DFT results

AM05 predicts that the nickel platinum fluoride NiPtF6 (R-3) has a cell volume V (hexagonal axes) of 293.2 Å³, a number of atoms in the cell of 24 and a volume per atom of 12.22 Å³.
PBE+D3(BJ) gives ordered WS0.5Se1.5 (P-6m2) a cell volume V of 230.2 Å³ and a number of atoms in the cell of 12.